Computed values

copper platinum oxide (Cu4PtO5) (space group P2/m, No. 10); r2SCAN meta-GGA; energy above the ground-state hull: 17 meV per atom; E_coh: 4.26 eV per atom; ρ_calc: 7.85 g/cc; spin-orbit-corrected formation energy per atom: -0.713 eV per atom